DFT results

1. Li9Mn4Ge3O16 (space group No. 146): r²SCAN net moment per formula unit 17.00 μB
2. RhTiTe (space group No. 216): PBE net moment per formula unit 1.0 μB
3. CaFeCoSb2 (space group No. 119): PBE (remark: not the ground state) net moment per formula unit 1.80 μB
4. Mg3TaN4 (space group No. 139): r²SCAN net moment per formula unit 0.91 μB
5. RuCoNi (space group No. 107): HSE06 (remark: doubtful; another spin order may be lower) net moment per formula unit 4.42 μB
6. GeSi2Se6 (space group No. 14): r2SCAN+rVV10 net moment per formula unit 0.00 μB
7. KNaNiF5 (space group No. 12): r²SCAN net moment per formula unit 0.00 μB
8. Cu16ZnGa6ZrB8S32 (space group No. 1): r2SCANh net moment per formula unit 0.00 μB